Compound & Space group & Method & Result \\
\hline
GaNbS$_2$Se$_2$ & Pm & PBE+D3(BJ) & unit cell volume 128.8 Å³; number of formula units Z 1 \\
YCoO$_3$ & R$\bar{3}$c & PBEsol & unit cell volume (hexagonal axes, 30 atoms) 298.6 Å³ \\
rhombohedral AlF$_3$ & - & PBEsol & unit cell volume (hexagonal axes) 265.0 Å³; number of formula units Z 6 \\
Al$_3$O$_3$N & R$\bar{3}$m & r²SCAN & unit cell volume (hexagonal axes) 381.4 Å³; number of formula units Z 6; volume per atom 9.080 Å³ \\
LaPd6Al12 & R-3m & r²SCAN & unit cell volume (hexagonal axes, 57 atoms) 970.1 Å³ \\
Mo$_2$Sn$_3$Pb & Fmm2 & PET-OMat-S (machine-learned potential) & unit cell volume (Z = 4) 518.9 Å³ \\
Pb4SSeTe2 & P4mm, no. 99 & PBEsol & unit cell volume 243.1 Å³; number of atoms in the cell 8 \\
ordered Fe$_3$Ga$_{0.5}$Al$_{0.5}$ & Cmmm & r²SCAN & unit cell volume (64 atoms) 772.5 Å³ \\
Ni$_3$Si & Pm$\bar{3}$m & r²SCAN & unit cell volume 41.60 Å³; number of atoms in the cell 4 \\
CaS$_2$O$_6$ & R3 & SCAN+rVV10 & unit cell volume (hexagonal axes, Z = 3) 445.1 Å³ \\
GaNpO & Pmmn & r²SCAN & unit cell volume 106.1 Å³; number of formula units Z 2 \\
NaBaSb & P$\bar{6}$2m & r²SCAN+rVV10 & unit cell volume 314.2 Å³; number of formula units Z 3 \\